Computed values

[r2SCAN+U] ZnMn3Fe8O16 [R3m, No. 160]: unit-cell volume (hexagonal axes, Z = 3) = 924.8 Å³
[r2SCAN+rVV10] BiSbCl4 [P1, No. 1]: cell volume V (Z = 1) = 174.5 Å³